Fe3Al2Si4 (Cmcm, No. 63), iron 2p core state, reference: LaFePO, in space group 129; r2SCAN; core-electron binding energy (CEBE) measured from the Fermi level 707.35 eV; core-level ΔEb 0.55 eV; initial-state contribution to the core-level shift 0.35 eV; relaxation contribution to the binding energy shift 0.20 eV
CrSb2 (Pnnm), Cr 2p core level, reference: chromium, in space group 229; r2SCAN; core-electron binding energy (CEBE) measured from the Fermi level 573.18 eV; core-level ΔEb -1.08 eV; initial-state contribution to the core-level shift -1.42 eV; relaxation contribution to the binding energy shift 0.34 eV
K2Ni2Se5 (C2/c, No. 15), selenium 3d core state, reference: 2H-NbSe2, in space group 194; r2SCAN; core-electron binding energy (CEBE) measured from the Fermi level 52.96 eV; core-level ΔEb -0.14 eV; initial-state contribution to the core-level shift 0.21 eV; relaxation contribution to the binding energy shift -0.35 eV
CrSi2-type WAl2, tungsten 4f core state, reference: tungsten, in space group 229; r2SCAN; core-electron binding energy (CEBE) measured from the Fermi level 30.31 eV; core-level ΔEb -1.09 eV; initial-state contribution to the core-level shift -0.79 eV; relaxation contribution to the binding energy shift -0.29 eV